First-principles data

[HSE06+BSE] ordered AgCl0.75Br0.25 (Pm-3m): refractive index at λ = 589 nm from the Bethe–Salpeter equation = 2.259